Formula & lab value & Theory & Remark & Valence band offset ΔE$_{v}$ (positive if lower in the substrate) [eV] & Conduction band offset ΔE$_{c}$ (positive if lower in the substrate) [eV] \\
\hline
YOF(0001) (R$\bar{3}$m)/ZnS(111)A (F$\bar{4}$3m) interface & - & r2SCAN+rVV10 with HSE06 band edges & - & -1.90 & 1.36 \\
Ar(110) (Fm$\bar{3}$m)/CdP$_{2}$(100) (Pna2$_{1}$) interface & - & r2SCAN+rVV10 with HSE06 band edges & - & -6.15 & 2.14 \\
WSe$_{2}$(0001) (P6$_{3}$/mmc)/CdS(0001)A (P6$_{3}$mc) interface & the interface of WSe2 with CdS: valence band offset = 0.6 eV (WSe2's edge is the higher, CdS(0001) film on WSe2(0001), photoemission) & r2SCAN+rVV10 with HSE06 band edges & - & 0.845 & 0.0691 \\
BaMg$_{2}$Bi$_{2}$(0001) (P$\bar{3}$m1)/SnSe$_{2}$(0001) (P$\bar{3}$m1) interface & - & r2SCAN+rVV10 with HSE06 band edges & - & 1.43 & 0.736 \\
R-3m Ba2NF(10-14) on P-4m2 AlInAs2(100) [zincblende (110)] & - & r2SCAN+rVV10 with HSE06 band edges & - & 0.44 & 0.88 \\
Fm-3m Rb2PtCl6(111) on Fd-3m Ge(111) & - & r2SCAN+rVV10 with HSE06 band edges & - & -2.05 & 0.289 \\
RbAgO(100) (I4/mmm)/CuInSe$_{2}$(103) (I$\bar{4}$2d) interface & - & r2SCAN+rVV10 with HSE06 band edges & - & -0.526 & 1.61 \\
F-43m ZnSe(110) on I-42d ZnGeAs2(110) & - & r2SCAN+rVV10 with dielectric-dependent hybrid r2SCAN band edges & not checked against measurements & -1.22 & 0.55 \\
AlSb(100) (F$\bar{4}$3m)/SnO(001) (P4/nmm) interface & - & r2SCAN+rVV10 with HSE06 band edges & - & 0.30 & 1.61 \\
InGaN$_{2}$(100) (Pmc2$_{1}$) [wurtzite (11-20)]/LaSF(101) (P4/nmm) interface, coincidence cell 2 & - & r2SCAN+rVV10 with HSE06 band edges & - & 0.319 & -0.440 \\
La$_{2}$O$_{3}$(0001) (P$\bar{3}$m1)/GaAs(111)B (F$\bar{4}$3m) interface & - & r2SCAN+rVV10 with HSE06 band edges & - & -2.29 & 1.68 \\
F-43m AlSb(110) on Pm-3m Mg3NF3(100) & - & r2SCAN+rVV10 with HSE06 band edges & - & 3.09 & -0.83 \\